## GaCoSc (C2/m)
r2SCAN with spin–orbit coupling results
μ_orb of Sc (spins ∥ b): -0.003 μB
μ_orb of Co (spins ∥ b): 0.057 μB

## VTe4 (P4/nbm)
r2SCAN with spin–orbit coupling results
orbital contribution to the V magnetic moment with spins oriented along the c axis: -0.025 μB

## Sc3Zr3FeBi2 (P-62m)
r2SCAN with spin–orbit coupling results
orbital contribution to the Sc magnetic moment with spins oriented along the c axis: -0.003 μB
orbital contribution to the Zr magnetic moment with spins oriented along the c axis: 0.001 μB

## CuRhFe (I4mm)
r2SCAN with spin–orbit coupling results
orbital contribution to the Cu magnetic moment with spins oriented along the c axis: 0.006 μB

## MnAsO4 (Cmmm)
r2SCAN with spin–orbit coupling results
local orbital moment on Mn with [0.01 1 0] as the spin quantisation axis: -0.021 μB

## Ni2FeNb (I4/mmm)
r2SCAN with spin–orbit coupling results
orbital contribution to the Fe magnetic moment with spins oriented along the c axis: 0.050 μB
orbital contribution to the Ni magnetic moment with spins oriented along the c axis: 0.010 μB
orbital magnetic moment of nickel with spins along the a axis: 0.014 μB

## Ni3Co3Ti2 (Pmmm)
r2SCAN with spin–orbit coupling results
orbital magnetic moment of titanium with spins along the a axis: -0.004 μB
orbital contribution to the Ti magnetic moment with spins oriented along the c axis: -0.009 μB

## Pt2Pd3Ni2 (C2/m)
r2SCAN with spin–orbit coupling results
μ_orb of Pt (spins ∥ b): 0.111 μB

## ZrRu4Zn2Ge (P4/mmm)
r2SCAN with spin–orbit coupling results
orbital magnetic moment of zirconium with spins along the a axis: -0.001 μB

## Rh2VMg (P4/mmm)
r2SCAN with spin–orbit coupling results
orbital magnetic moment of vanadium with spins along the a axis: 0.003 μB

## CoRuRh6 (P4/mmm)
r2SCAN with spin–orbit coupling results
orbital contribution to the Co magnetic moment with spins oriented along the c axis: 0.070 μB
orbital magnetic moment of cobalt with spins along the a axis: 0.085 μB

## FeCr2N (Cmcm)
r2SCAN with spin–orbit coupling results
μ_orb of Cr (spins ∥ b): -0.012 μB

## Co2MnIn (P4/mmm)
r2SCAN with spin–orbit coupling results
orbital contribution to the Co magnetic moment with spins oriented along the c axis: 0.045 μB
orbital magnetic moment of cobalt with spins along the a axis: 0.058 μB

## GaIrRhMn (F-43m)
r2SCAN with spin–orbit coupling results
μ_orb of Rh (spins ∥ [1 −1 1]): -0.015 μB
μ_orb of Ir (spins ∥ [1 −1 1]): -0.033 μB
μ_orb of Rh (spins ∥ [110]): 0.001 μB
μ_orb of Ir (spins ∥ [110]): -0.005 μB

## CdMnCr4S8 (F-43m)
r2SCAN with spin–orbit coupling results
orbital magnetic moment of manganese with spins along the a axis: 0.003 μB
orbital magnetic moment of chromium with spins along the a axis: -0.019 μB

## NiV2S4 (Fd-3m)
r2SCAN with spin–orbit coupling results
orbital magnetic moment of nickel with spins along the a axis: 0.080 μB
orbital magnetic moment of vanadium with spins along the a axis: -0.032 μB

## VAl2F9 (P-3m1)
r2SCAN with spin–orbit coupling results
local orbital moment on V with [−0.01 −0.01 1] as the spin quantisation axis: -0.028 μB

## FeNiSe2 (P-4m2)
r2SCAN with spin–orbit coupling results
orbital contribution to the Ni magnetic moment with spins oriented along the c axis: 0.049 μB
μ_orb of Ni (spins ∥ b): 0.044 μB

## HfNb3Co8 (P3m1)
r2SCAN with spin–orbit coupling results
orbital contribution to the Hf magnetic moment with spins oriented along the c axis: -0.019 μB

## NiCo2ScB (P4/mmm)
r2SCAN with spin–orbit coupling results
orbital magnetic moment of cobalt with spins along the a axis: 0.042 μB

## Rh2CoSc4 (R-3m)
r2SCAN with spin–orbit coupling results
orbital magnetic moment of rhodium with spins along the a axis: 0.003 μB
local orbital moment on Rh with [0.50 1 0.26] as the spin quantisation axis: 0.003 μB

## Ni2Pt8Cu (C2/m)
r2SCAN with spin–orbit coupling results
μ_orb of Cu (spins ∥ b): -0.007 μB

## Ga6FeLa (P4/mmm)
r2SCAN with spin–orbit coupling results
orbital magnetic moment of iron with spins along the a axis: 0.052 μB

## Sn3CuNi12 (P4/mmm)
r2SCAN with spin–orbit coupling results
orbital contribution to the Cu magnetic moment with spins oriented along the c axis: 0.004 μB
orbital magnetic moment of copper with spins along the a axis: 0.003 μB

## PtFeSc2C (P4/mmm)
r2SCAN with spin–orbit coupling results
orbital contribution to the Pt magnetic moment with spins oriented along the c axis: 0.040 μB

## ZrNi2Rh (P4/mmm)
r2SCAN with spin–orbit coupling results
orbital contribution to the Ni magnetic moment with spins oriented along the c axis: 0.023 μB
orbital contribution to the Rh magnetic moment with spins oriented along the c axis: 0.010 μB
orbital magnetic moment of nickel with spins along the a axis: 0.021 μB

## Rh3Ni12Co (P4/mmm)
r2SCAN with spin–orbit coupling results
orbital contribution to the Co magnetic moment with spins oriented along the c axis: 0.076 μB
orbital magnetic moment of cobalt with spins along the a axis: 0.079 μB

## Mn3PdAl4 (Pmmm)
r2SCAN with spin–orbit coupling results
μ_orb of Pd (spins ∥ b): 0.015 μB

## Cr3RhTe8 (R-3m)
r2SCAN with spin–orbit coupling results
local orbital moment on Cr with [0.15 −0.15 1] as the spin quantisation axis: 0.004 μB
local orbital moment on Rh with [0.15 −0.15 1] as the spin quantisation axis: 0.022 μB
local orbital moment on Cr with [1 −1 −0.07] as the spin quantisation axis: 0.009 μB
local orbital moment on Rh with [1 −1 −0.07] as the spin quantisation axis: -0.010 μB

## FeLaC2 (Cc)
r2SCAN with spin–orbit coupling results
μ_orb of Fe (spins ∥ b): 0.035 μB

## PtCoMo3N (P213)
r2SCAN with spin–orbit coupling results
orbital magnetic moment of cobalt with spins along the a axis: 0.068 μB
orbital magnetic moment of platinum with spins along the a axis: 0.012 μB

## AlZnNiCo (P4mm)
r2SCAN with spin–orbit coupling results
orbital contribution to the Ni magnetic moment with spins oriented along the c axis: 0.002 μB
orbital magnetic moment of nickel with spins along the a axis: 0.010 μB